formula; space group; functional; result
trigonal YSiBO5; #152; r²SCAN; "unit-cell volume 250.3 Å³; number of formula units Z 3"
W; Fm-3m; PET-OMat-S (machine-learned potential); "cell volume V (4 atoms) 65.89 Å³; volume per atom 16.47 Å³"
monoclinic Ga3As2Sb; #9; MACE-MPA-0+D3(BJ) (machine-learned potential); "unit cell volume 593.0 Å³; number of atoms in the cell 24"
Nb2Ru; P-3m1; HSE06; volume of the conventional unit cell (6 atoms) 96.72 Å³
tetragonal SrMoCl4 (strontium molybdenum chloride); #123; rev-vdW-DF2; "unit cell volume 326.5 Å³; number of atoms in the cell 12"
CaNiZn; C2/m; r²SCAN; unit cell volume (12 atoms) 232.4 Å³
tetragonal LaPtSi3 (lanthanum platinum silicide); #107; r²SCAN; volume of the conventional unit cell (10 atoms) 183.7 Å³
orthorhombic Nb-V-Pt compound Nb2VPt; #40; PBE; unit cell volume (Z = 4) 261.9 Å³
tetragonal BaTh2S5 (barium thorium sulfide); #140; r²SCAN; "cell volume V 827.8 Å³; number of formula units Z 4"
tetragonal LaIn2HgSi (lanthanum indium mercury silicide); #107; r²SCAN; "unit-cell volume 248.0 Å³; number of atoms in the cell 10"
orthorhombic Sc3Ni3LiZn2Al3; #44; HSE06; "unit cell volume 353.0 Å³; number of atoms in the cell 24"
Mg3ZnSi4N8; P1; PBEsol; "unit cell volume 168.9 Å³; number of formula units Z 1; volume per atom 10.55 Å³"
orthorhombic Sn2Ge5Si; #40; PBE+D3; "volume of the conventional unit cell 852.2 Å³; number of formula units Z 4"
spinel zinc aluminum selenide; -; r²SCAN; unit cell volume (56 atoms) 1188 Å³
tetragonal MoSnS4 (molybdenum tin sulfide); #115; PBEsol; "unit-cell volume 112.2 Å³; number of formula units Z 1"
tetragonal Na2InPS4; #121; r²SCAN+SOC; "volume of the unit cell 394.9 Å³; number of atoms in the cell 16"
orthorhombic Cs2TiS3 (cesium titanium sulfide); #63; r²SCAN; "cell volume 756.0 Å³; number of atoms in the cell 24"
monoclinic PbRu3O8 (lead ruthenium oxide); #12; GFN1-xTB (tight binding); unit cell volume (24 atoms) 283.5 Å³
tetragonal V-Cr compound V7Cr; #139; r²SCAN-L; unit cell volume (16 atoms) 209.4 Å³
orthorhombic Sr2HgAs2 (strontium mercury arsenide); #36; r²SCAN+rVV10; "unit cell volume 567.6 Å³; number of formula units Z 4"
Cs2HfCl4F2; C2/m; r²SCAN+rVV10; "cell volume 486.2 Å³; number of formula units Z 2"
hexagonal Na-Ag-Bi compound Na2AgBi; #194; r²SCAN+rVV10; "volume of the conventional unit cell 211.8 Å³; number of formula units Z 2"
orthorhombic NaOsO3 (sodium osmium oxide); #62; optB86b-vdW; "cell volume (Z = 4) 217.4 Å³; volume per atom 10.87 Å³"
Zr3TiSe12; Cm; rev-vdW-DF2; conventional cell volume (32 atoms) 746.4 Å³